K2CrI4 [I4/mmm]
functional: HSE06
computed band gap: 0.00 eV

BaAl4O7 [Pmn2_1], point defect Ti_Al, site 4b at 0.12 0.68 0.48
functional: r2SCAN with HSE06 band edges
transition level above valence band (+1/0): 4.93 eV
transition level below conduction band (+1/0): 1.13 eV
transition level above valence band (0/-1): 5.90 eV
transition level below conduction band (0/-1): 0.16 eV

TiO [P-62m]
functional: r2SCAN+U
net magnetic moment: 0.00 μB per atom

InAlSb2 [P3m1]
functional: evGW0@r2SCAN
computed smallest direct gap: 1.244 eV

Co8Cu [I4/mmm]
functional: r2SCAN
shear modulus: 91.9 GPa
Young's modulus: 240 GPa
Poisson ratio: 0.30
density: 9.06 g/cm³
hydrostatic bulk modulus: 204 GPa
universal anisotropy index: 2.0

Tl2CdF8 [C2/m]
functional: r2SCAN
energy above hull: 33 meV/atom
cohesive energy: 3.22 eV/atom
density: 6.71 g/cm³
formation energy with spin-orbit coupling: -2.080 eV/atom

monoclinic FeGe, at 600 K
functional: r2SCAN
cubic forces at classical thermal displacements percent of harmonic: 25
four phonon percent of heat carrying phonons scattering: 12
tunnelling percent of conductivity: 17

ErBi2O4I [P4/mmm], CB electrons
functional: r2SCAN with spin–orbit coupling
Seebeck coefficient at 900 K (doping 1e+18 per cm³): -475 μV/K
Seebeck coefficient at 900 K (doping 1e+19 per cm³): -280 μV/K
Seebeck coefficient at 900 K (doping 1e+20 per cm³): -112 μV/K

Ti2PdPtZn2In2 [P-4m2]
functional: PBEsol
volume: 16.1 Å³ per atom

Pr2Hf2O5S2 [I4/mmm]
functional: r2SCAN
formation energy: -3.39 eV per atom

LiAlSiS4 [I-4]
functional: HSE06
computed band gap: 4.23 eV

Nb3Pt(100)/MgSiN2(010) interface
functional: r2SCAN+rVV10
shortest distance across: 2.07 Å
interface dipole: 0.266 eV